Calculated properties

Formula  Symmetry  System  Method  Remark  Result
AlB2-type TaB2  P6/mmm  -  HSE06  without LO-TO splitting  highest optical phonon frequency at Γ 807 cm-1
Zr4IrPt7Ag4  C2/m  close pair  optB88-vdW  doubtful: it includes the strain energy of another functional's geometry  pair association energy (negative favors association) -0.012 eV
Ag2In2TeS3  C2  -  r2SCAN+rVV10  -  electron effective mass m* along a direction tilted 17° from the reciprocal axis a* 0.11 m0; me*[010] 0.12 m0; effective electron mass at 17° to the c direction 0.14 m0
Ge₄SeTe₃  Pm, no. 6  -  GW (G0W0 from HSE06)  -  calculated Eg 0.29 eV
SnGaPd₂Sr  P4/nmm, no. 129  -  r2SCAN  -  interband imaginary permittivity ε″ at 0.5 eV 95; interband imaginary permittivity ε″ at 0.75 eV 47; interband imaginary permittivity ε″ at 1 eV 28; interband imaginary permittivity ε″ at 1.25 eV 19; interband imaginary permittivity ε″ at 1.5 eV 14; interband imaginary permittivity ε″ at 2 eV 10
Cd₂B₂O₅ (cadmium pyroborate)  P1̄, no. 2  Be_B defect, Wyckoff position 2i (0.32, 0.87, 0.18)  HSE06  -  (-/+) CTL above the VBM 1.16 eV; (-/+) CTL below the CBM 3.19 eV
BiInNb₃  P4/nmm, no. 129  -  r2SCAN+rVV10  -  mass density 9.42 g/cm3; cohesive energy per atom 5.17 eV per atom; Fermi-level density of states 0.619 per eV per atom
AlBa₄As₄  P4₂/nmc, no. 137  -  r2SCAN+rVV10  -  ρλ along the worst axis 36.2 ×10⁻¹⁶ Ω m²
Ti₆O  P3̄1m, no. 162  biaxial ε∥ = +1%, (112̄0) plane  HSE06  -  min. optical phonon freq. at Γ (imag. as negative) 171.1 cm-1
AlIn₆As₇  R3, no. 146  -  HSE06  -  calculated Eg 0.77 eV
AlB₁₂C₂  Cm, no. 8  -  HSE06  -  largest sphere-integrated C moment magnitude 0.22 Bohr magnetons
TlCs₂Br₅ (001) surface  Pnma, no. 62  outermost layer CsBr₃, subsurface Tl, from the bulk band edges  HSE06  -  surface electron affinity χ 4.60 eV
Na on AlGaSb2(110)  -  -  r2SCAN with HSE06 band edges  this method failed a lab check: a barrier's change between two contacts on one III–V crystal; this method failed a lab check: a barrier's change between two nitrides or other such compounds on Si or Ge  n-SBH 0.175 eV; p-SBH 0.673 eV
C11H10N2O2S2  P-1  -  r2SCAN+rVV10  -  elastic stiffness C11 18.8 GPa; elastic stiffness C12 8.5 GPa; elastic stiffness C13 11.4 GPa; elastic stiffness C22 25.8 GPa; elastic stiffness C23 11.2 GPa; elastic stiffness C33 23.3 GPa
CrInO₃  R3̄, no. 148  at T = 600 K  r2SCAN+U  -  a-axis lattice thermal conductivity of a single 100 nm grain 4.3 W m⁻¹ K⁻¹; intragranular κ_lat along the b axis (grain size 100 nm) 4.3 W m⁻¹ K⁻¹; lattice thermal conductivity along the c axis within a single 100 nm grain 4.2 W m⁻¹ K⁻¹
CsSb2O4(PO4)  C2/m  -  DD-r2SCANH with spin-orbit coupling  -  calculated Eg 6.26 eV
β-silver aluminate  -  biaxial ε∥ = +0.5%, (001) plane  r2SCAN  -  median photon energy of the optical transitions 8.401 eV; E_strained − E_unstrained 0.201 meV/atom; mean biaxial stress (tension positive) 0.695 GPa
MgNi₂La  R3̄m, no. 166  -  optB88-vdW  -  V/N 19.5 A^3/atom
La₆Sb₃P₂Te  C2/m, no. 12  -  r2SCAN+rVV10  -  interband imaginary permittivity ε″ at 0.5 eV 0.75; interband imaginary permittivity ε″ at 0.75 eV 0.43; interband imaginary permittivity ε″ at 1 eV 1.1; interband imaginary permittivity ε″ at 1.25 eV 3.7; interband imaginary permittivity ε″ at 1.5 eV 7.7; interband imaginary permittivity ε″ at 2 eV 7.7
Al₂Ag₂Sr  I4/mmm, no. 139  -  r2SCAN  -  average Sr Bader charge 1.40 e; average Ag Bader charge -1.24 e; average Al Bader charge 0.54 e
Ga₂Pd₉Sc  P4/mmm, no. 123  -  r2SCAN  -  CIE L* 82; CIE a* -2; CIELAB yellow-blue coordinate b* -5; chroma (C*ab) 5
ZnGe2(NH3)2(CH3)2SeS3  P1  (100) surface  r2SCAN  may be polar  surface formation energy 0.18 J/m2
AlGaSe₃  R3c, no. 161  -  MS-PBEl  -  mh* (harmonic average over directions) 0.483 m0
Pd5Se2  C2/c  -  r2SCAN  -  bare Drude plasma energy 2.72 eV; lowest bare plasma energy over all polarisations 2.56 eV; plasmonic quality factor −ε1/ε2 at 633 nm 0.23; total solar absorptance of an opaque surface 41 %; visible transmittance T_vis at a film thickness of 10 nm 32 %; avg. Im ε_inter for λ from 800 to 2500 nm 44
Ga₄CdP₄Se  R3m, no. 160  -  HISS  -  V/N 21.4 A^3/atom
Si2N2O  Cmc21  +3.38% shear strain between [001] and [100]  r2SCAN  without LO-TO splitting  highest optical phonon frequency at Γ 1081 cm-1
junction between ZnSSe (93.75% Se) and MgS (substrate: GaAs(110))  -  -  HSE06+SOC  -  conduction band lineup (MgS measured from ZnS₀.₀₆₂₅Se₀.₉₃₇₅) 0.609 eV; valence band lineup (ZnS₀.₀₆₂₅Se₀.₉₃₇₅ measured from MgS) 1.597 eV; calculated bandgap of ZnS₀.₀₆₂₅Se₀.₉₃₇₅ 2.326 eV; calculated bandgap of MgS 4.532 eV
Al₆NaRb₂F₂₁  C2, no. 5  V_F defect, on the 4c site with fractional coordinates (0.14, 0.72, 0.12)  HSE06  By its imaginary polar vibration the perfect crystal would distort at 0 K, and these numbers are for the undistorted form  (0/+) CTL above the VBM 7.38 eV; (0/+) CTL below the CBM 2.19 eV; (-/0) CTL above the VBM 8.24 eV; (-/0) CTL below the CBM 1.33 eV
Ni₂PtSi₃  R3m, no. 160  -  v2-sregTM  -  mean density of states in a window of roughly ±0.4 eV centred on EF 0.413 states/eV per atom
melt-quenched amorphous SnZnAlOx (Sn:Zn:Al = 50:34:16)  -  -  r2SCAN+rVV10  a learned potential made the glass; this method failed its lab check; its conductivities tend to be low  Allen–Feldman thermal conductivity κAF at T = 100 K 0.426 W m⁻¹ K⁻¹; Allen–Feldman thermal conductivity κAF at T = 150 K 0.572 W m⁻¹ K⁻¹; Allen–Feldman thermal conductivity κAF at T = 200 K 0.675 W m⁻¹ K⁻¹; Allen–Feldman thermal conductivity κAF at T = 250 K 0.749 W m⁻¹ K⁻¹; Allen–Feldman thermal conductivity κAF at T = 400 K 0.864 W m⁻¹ K⁻¹; Allen–Feldman thermal conductivity κAF at T = 500 K 0.899 W m⁻¹ K⁻¹
delafossite LuAgO2  R-3m  -  r2SCAN  -  calculated Eg 2.48 eV
crystalline TiYN2 on amorphous HfO2 with 7 O/nm² between them  -  -  r2SCAN with HSE06 band edges  a learned potential made the glass; doubtful  p-SBH 4.45 eV